Simulation summary

1. CsK2TlCl4 (space group P2/m, No. 10), (010) plane strained biaxially by +0.5%: PBEsol harmonic average of the effective mass of holes over crystal directions 1.759 m₀, median optical transition energy E_med 8.614 eV, ΔE vs. the undeformed cell 0.099 meV per atom, average in-plane stress (σxx + σyy)/2 (tensile > 0) 0.151 GPa
2. In2ZrCl6 (space group P-3m1, No. 164): SCAN+rVV10 harmonic average of the effective mass of holes over crystal directions 0.922 m₀
3. Si2CN4 (space group Aea2, No. 41), uniaxial [010] strain of -1%: r2SCAN harmonic average of the effective mass of holes over crystal directions 1.885 m₀, ΔE vs. the undeformed cell 1.588 meV per atom, tension-positive uniaxial stress -3.677 GPa
4. C6H9N3S2 (space group P21, No. 4), (001) plane strained biaxially by +3%, remaining dimensions unchanged: rVV10 (remark: doubtful) harmonic average of the effective mass of holes over crystal directions 6.870 m₀
5. Mg3Zr2TiN6 (space group C2/m, No. 12): BLYP harmonic average of the effective mass of holes over crystal directions 0.483 m₀, enthalpy of mixing ΔH_mix from the R-3m end members MgTiN2 and MgZrN2 18.92 meV per atom
6. SrSnP2O8 (space group C2/m, No. 12): PBEsol (remark: doubtful) harmonic average of the effective mass of holes over crystal directions 2.070 m₀
7. CdHfN2 (space group I41/amd, No. 141): LDA harmonic average of the effective mass of holes over crystal directions 0.588 m₀
8. HfSi2C3 (space group Pmm2, No. 25): LAK harmonic average of the effective mass of holes over crystal directions 1.076 m₀
9. Cs2ScInBr6 (space group R-3, No. 148): LDA (remark: doubtful) harmonic average of the effective mass of holes over crystal directions 0.647 m₀
10. SO2 (space group Aea2), at 3 GPa: PBEsol+D3(BJ) harmonic average of the effective mass of holes over crystal directions 1.566 m₀
11. Al3B2Sb5 (space group I-4m2, No. 119): r2SCAN harmonic average of the effective mass of holes over crystal directions 0.188 m₀
12. Sr2LuFeO6 (space group Fm-3m, No. 225): PBEsol (remark: not the ground state; doubtful: the gap is so narrow that the bands may be inverted) harmonic average of the effective mass of holes over crystal directions 1.553 m₀
13. titanium nitride bromide (TiNBr) (space group R-3m, No. 166), (0001) plane strained biaxially by -0.75%: LDA harmonic average of the effective mass of holes over crystal directions 0.693 m₀, ΔE vs. the undeformed cell 1.418 meV per atom, average in-plane stress (σxx + σyy)/2 (tensile > 0) -1.980 GPa
14. PbZrSi2O7 (space group C2), on the lattice of CaZrSi2O7: vdW-DF (remark: doubtful) harmonic average of the effective mass of holes over crystal directions 1.814 m₀
15. Na2BaSiSe4 (space group I-42m, No. 121): BLYP harmonic average of the effective mass of holes over crystal directions 1.043 m₀
16. Hf2Sn3S4Se6 (space group P3m1), -1.5% biaxial strain in the (0001) plane: TASK harmonic average of the effective mass of holes over crystal directions 0.322 m₀
17. C18H14N2S4 (space group P21/c), -1% biaxial strain in the (100) plane: HSE06+D3(BJ) (remark: doubtful) harmonic average of the effective mass of holes over crystal directions 3.921 m₀
18. PbS (space group P63mc), +1% biaxial strain in the (0001) plane: r2SCAN+rVV10 harmonic average of the effective mass of holes over crystal directions 0.433 m₀, ΔE vs. the undeformed cell 0.958 meV per atom, average in-plane stress (σxx + σyy)/2 (tensile > 0) 0.528 GPa; vs experiment: unstrained PbS (Fm-3m): hole mass 0.1 m_e
19. K2Al2As2O (space group P-1): HSE06 (remark: doubtful) harmonic average of the effective mass of holes over crystal directions 0.442 m₀
20. C6H5I2N (space group P212121, No. 19), (010) plane strained biaxially by +1%: r2SCAN+D3(BJ) harmonic average of the effective mass of holes over crystal directions 3.804 m₀
21. Cd5Pb3S7Te (space group Cm, No. 8): r2SCAN harmonic average of the effective mass of holes over crystal directions 1.396 m₀, median optical transition energy E_med 4.884 eV
22. Ca5TeSe4 (space group Immm, No. 71): PBEsol harmonic average of the effective mass of holes over crystal directions 0.386 m₀, isotropic shear modulus μ (Hill approximation) 32.34 GPa, VRH-averaged elastic modulus E 79.55 GPa, νH 0.230, polycrystalline P-wave velocity 4.775 km s⁻¹
23. BaAu2SnSeO3 (space group P1): PBEsol (remark: doubtful) harmonic average of the effective mass of holes over crystal directions 1.353 m₀
24. BaAg2SnSe3Te (space group P1, No. 1): r2SCAN harmonic average of the effective mass of holes over crystal directions 0.373 m₀, median optical transition energy E_med 4.495 eV